Computed values

Ag₄Ba₃Ge₄ (space group Immm); DFT (r2SCAN); energy above the convex hull 66 meV atom⁻¹; energy of cohesion 3.43 eV/atom; total DOS at the Fermi energy 0.50 per eV per atom; unrenormalized Sommerfeld coefficient γ0 12.9 mJ/(mol K²); crystallographic density Dx 6.57 g/cm³
Ag₉MgZn₂ (space group P4/mmm); DFT (r2SCAN); energy above the convex hull 12 meV atom⁻¹; energy of cohesion 2.59 eV/atom; total DOS at the Fermi energy 0.28 per eV per atom; unrenormalized Sommerfeld coefficient γ0 7.9 mJ/(mol K²); crystallographic density Dx 9.26 g/cm³